DFT results

| Crystal | Space group | Case | Functional | Result | experiment |
|---|---|---|---|---|---|
| Bi2Sb2Te3 | R-3m, rhombohedral | - | rev-vdW-DF2 | density 7.41 g/cm³; states at Fermi level 0.02 per eV per atom | - |
| K3LaO6 | P63/mmc, hexagonal | NSP calculation | DFT (r2SCAN) | density 2.64 g/cm³; cohesive energy 3.87 eV/atom | - |
| CuBS2 | P-4m2, tetragonal | - | r2SCAN+rVV10 | density 4.11 g/cm³; energy above competing phases 95 meV/atom; cohesive energy 4.50 eV/atom | - |
| AlLi2NaF6 | R-3, rhombohedral | - | r2SCAN+rVV10 | density 2.89 g/cm³; energy above competing phases 27 meV/atom; cohesive energy 4.81 eV/atom | - |
| RuLu | Pm-3m, cubic | - | DFT-PBE | density 12.32 g/cm³; energy above competing phases -5 meV/atom; cohesive energy 5.84 eV/atom; states at Fermi level 1.09 per eV per atom | - |
| AgBaO2Cl | Fmmm, orthorhombic | - | r2SCAN+rVV10 | density 5.33 g/cm³; energy above competing phases 41 meV/atom; cohesive energy 4.13 eV/atom | - |
| Ga2CuRh3 | P-3m1, trigonal | - | DFT-PBEsol | density 10.84 g/cm³; states at Fermi level 0.47 per eV per atom | - |
| OsSb2Te | C2, monoclinic | - | r2SCAN+rVV10 | density 9.20 g/cm³; cohesive energy 4.29 eV/atom | - |
| BeNbAs | P4/nmm, tetragonal | - | DFT (r2SCAN) | density 6.25 g/cm³; cohesive energy 4.40 eV/atom; states at Fermi level 0.721 per eV per atom | - |
| HfPtGe | Pnma | - | DFT (r2SCAN) | density 14.74 g/cm³; energy above competing phases 112 meV/atom; cohesive energy 6.29 eV/atom; states at Fermi level 0.05 per eV per atom | - |
| WMnSr2O6 | P21/c, monoclinic | - | r2SCAN+U | density 6.53 g/cm³; energy above competing phases -43 meV/atom | WMnSr2O6 (cubic, (NH4)3FeF6 type, Fm-3m): density = 6.59 g/cm³ (calculated from lattice constant) |
| Be2ZnBr6 | Pmm2, orthorhombic | - | r2SCAN+rVV10 | density 4.10 g/cm³; energy above competing phases 19 meV/atom; cohesive energy 3.10 eV/atom | - |